Computed values

r²SCAN gives Ca2MgPtO6 (space group P21/c) (calculated at 300 K) a median heat-carrier MFP of 35 nm, a thermal-conductivity-weighted median phonon group velocity of 3.2 km/s and a median relaxation time of heat-carrying phonons of 9.7 ps.